Compound & Space group & Functional & Result \\
\hline
ScSbTe & Pnma & PET-OMAD-S (machine-learned potential) & volume of the unit cell 293.4 Å³; number of formula units Z 4 \\
NaBiTe$_{2}$ & R-3m & BLYP & unit cell volume (hexagonal axes, Z = 3) 432.2 Å³ \\